Computed values

## InSc<sub>2</sub>N<sub>3</sub> (P-3m1)
PBE results
unit cell volume: 71.85 Å³
number of formula units Z: 1
volume per atom: 11.97 Å³

## BeNaP (P4/nmm)
vdW-DF3-opt1 results
unit cell volume: 93.23 Å³
number of atoms in the cell: 6

## Ti<sub>2</sub>ZrPb<sub>3</sub>O<sub>9</sub> (Pmm2)
SevenNet-l3i5 (machine-learned potential) results
volume of the conventional unit cell: 217.2 Å³
number of formula units Z: 1

## silver thiophosphate (Ag<sub>3</sub>PS<sub>4</sub>) (P-43m)
PET-MAD-S 1.6 (machine-learned potential) results
conventional cell volume: 174.9 Å³
number of formula units Z: 1
volume per atom: 21.87 Å³

## Sc<sub>5</sub>SiSe<sub>4</sub>S (C2/m)
PBEsol results
unit-cell volume: 457.2 Å³
number of formula units Z: 2

## Zn<sub>3</sub>MgS<sub>2</sub>Se<sub>2</sub> (P3m1)
PBE results
cell volume (8 atoms): 181.1 Å³

## Ga<sub>2</sub>B<sub>2</sub>As<sub>2</sub>PSb (P2)
optPBE-vdW results
unit cell volume (Z = 1): 154.5 Å³

## Si<sub>2</sub>ZrO<sub>6</sub> (Immm)
r2SCAN results
cell volume V (18 atoms): 190.8 Å³

## β-Ga2O3 (C2/m)
AM05 results
volume of the conventional unit cell: 212.6 Å³
number of formula units Z: 4

## BiInPt (F-43m)
r2SCAN results
volume of the conventional unit cell (12 atoms): 290.2 Å³

## hcp rhenium (P6<sub>3</sub>/mmc)
PBEsol results
unit-cell volume: 29.11 Å³
number of atoms in the cell: 2

## Hf<sub>2</sub>NP (R-3m)
rev-vdW-DF2 results
volume of the unit cell (hexagonal axes, 12 atoms): 173.9 Å³
volume per atom: 14.49 Å³